EuBa2S6 (#5) was studied in r²SCAN, where its mean atomic volume equals 25.9 Å^3/atom.

Be7P2Se4 (#194) was studied in r2SCAN+rVV10, where its mean atomic volume equals 15.8 Å^3/atom.

Within r²SCAN, Fe4SrBaO8 (#4) is found to have a density ρ of 4.45 g/cm3, an energy relative to the most stable decomposition products of 28 meV atom⁻¹ and an E_coh of 5.38 eV per atom.

AlZr3S6 (P321) was studied in r2SCAN+rVV10, where its E_form equals -1.56 eV per atom.